DFT (r2SCAN) run on Mg2Pt4Pd2B (I4/mmm) finished: volume of the unit cell (Z = 2) = 263.1 Å³
DFT (LDA) run on SiSn (#21) finished: volume of the unit cell = 658.4 Å³, number of formula units Z = 16
optB88-vdW run on HfTiO4 (#88) finished: volume of the unit cell (24 atoms) = 259.1 Å³
DFT (PBEsol) run on SrMg2P2 (#164) finished: volume of the unit cell (5 atoms) = 113.6 Å³, volume per atom = 22.73 Å³
r²SCAN+rVV10 run on MgSc2TaS6 (Imm2) finished: volume of the unit cell = 1699 Å³, number of formula units Z = 8, volume per atom = 21.24 Å³
PBEsol0 run on CuAlCl4 (I-4) finished: volume of the unit cell (Z = 2) = 300.3 Å³
DFT (PBEsol) run on KRh2P2 (#139) finished: volume of the unit cell (Z = 2) = 194.0 Å³
DFT (r2SCAN) run on SnTa2O6 (#62) finished: volume of the unit cell = 495.4 Å³, number of formula units Z = 4, volume per atom = 13.76 Å³
PET-OMAD-S (machine-learned potential) run on In2Ga4AlSb7 (#160) finished: volume of the unit cell (hexagonal axes) = 1273 Å³, number of formula units Z = 3
r²SCAN+rVV10 run on Na4BaAs2 (R-3m) finished: volume of the unit cell (hexagonal axes, Z = 3) = 558.0 Å³
PW91 run on MoAg (Cmmm) finished: volume of the unit cell = 66.04 Å³, number of atoms in the cell = 4
r²SCAN+U+rVV10 run on Fe(SO4)2 (#12) finished: volume of the unit cell = 263.3 Å³, number of atoms in the cell = 22
DFT (r2SCAN) run on epsilon-ZrH2 (#139) finished: volume of the unit cell = 54.87 Å³, number of atoms in the cell = 6
DFT (r2SCAN) run on Hf3PdNi2 (#123) (remark: doubtful) finished: volume of the unit cell (6 atoms) = 99.36 Å³
HSE06+D3 run on As4SeS3Br4 (#8) finished: volume of the unit cell (Z = 2) = 664.0 Å³, volume per atom = 27.67 Å³
DFT (r2SCAN) run on Tl2RuO4 (#62) finished: volume of the unit cell = 538.2 Å³, number of atoms in the cell = 28